Simulation summary

Crystal  Space group  Functional  Result
Mg3Y3ZnSi2 (magnesium yttrium zinc silicide)  P-62m, #189  PET-OMat-S (machine-learned potential)  minimum optical phonon frequency ω_min at the Γ point (imaginary modes negative) 113.9 1/cm
MgCd2Zn3O6 (magnesium cadmium zinc oxide)  P3m1, #156  DFT (r2SCAN)  minimum optical phonon frequency ω_min at the Γ point (imaginary modes negative) 29.56 1/cm; mean phonon thermal conductivity κph at a temperature of 300 K 10.92 W/(m K); in-plane (⊥ c) lattice thermal conductivity at room temperature 14.17 W/(m K); mean phonon thermal conductivity κph at room temperature, excluding phonon-isotope scattering 11.50 W/(m K)
AgGaI4 (silver gallium iodide)  I-4, #82  DFT (r2SCAN)  minimum optical phonon frequency ω_min at the Γ point (imaginary modes negative) 27.16 1/cm; mean phonon thermal conductivity κph at a temperature of 300 K 0.238 W/(m K); in-plane (⊥ c) lattice thermal conductivity at room temperature 0.201 W/(m K); c-axis κ_lat at room temperature 0.313 W/(m K); mean phonon thermal conductivity κph at room temperature, excluding phonon-isotope scattering 0.238 W/(m K)
SrO2 (strontium oxide)  C2/c, #15  DFT (r2SCAN)  minimum optical phonon frequency ω_min at the Γ point (imaginary modes negative) 107.9 1/cm; mean phonon thermal conductivity κph at a temperature of 300 K 4.454 W/(m K); mean phonon thermal conductivity κph at room temperature, excluding phonon-isotope scattering 4.462 W/(m K)